Simulation summary

monoclinic CoAl₄ (C2/m, No. 12) was studied in PET-OMat-S (machine-learned potential), where its unit cell volume (10 atoms) equals 150.1 Å³.

Within r²SCAN+rVV10, orthorhombic Zr₄Y₄O₅N₄I₆ (Immm, No. 71) is found to have a unit cell volume (46 atoms) of 1036 Å³.

Within r2SCAN meta-GGA, tetragonal ZnPdCa₄ (P4/mmm, No. 123) is found to have a unit cell volume (6 atoms) of 175.3 Å³.

Within AM05, Sc5Si3 (P63/mcm) is found to have a unit cell volume (16 atoms) of 304.8 Å³.

AuCu3-type YIn3 (Pm-3m) was studied in DFT (PBEsol), where its unit cell volume equals 95.16 Å³, its number of atoms in the cell equals 4 and its volume per atom equals 23.79 Å³.

Fe2Pt (R32) was studied in vdW-DF, where its unit cell volume (hexagonal axes) equals 253.9 Å³, its number of formula units Z equals 6 and its volume per atom equals 14.11 Å³.

Within HSE06 hybrid DFT, monoclinic V₂Nb₂B₃ (C2/m, No. 12) is found to have a unit cell volume (14 atoms) of 169.0 Å³.

orthorhombic CoLu₃C₄ (Immm, No. 71) was studied in r2SCAN meta-GGA, where its unit cell volume equals 200.2 Å³ and its number of formula units Z equals 2.